Calculations on CsZn4Sb3 (space group P4/mmm, No. 123) with HSE06 yield a theoretical Eg of 0.00 eV.